Computed values

DFT-PBEsol predicts that Co1 Pt1 Si2 (space group Pmn21) has a bulk modulus K of 203 GPa.
MACE-MPA-0 (machine-learned potential) gives As1 I4 O12 Rb1 (space group C2) a bulk modulus K of 11 GPa.
DFT-r2SCAN predicts that Co1 Cu2 Sc3 (space group Cmmm) has a bulk modulus K of 95 GPa.
r2SCAN+U predicts that Cu2 O4 Si1 (space group I41/amd) has a bulk modulus K of 114 GPa.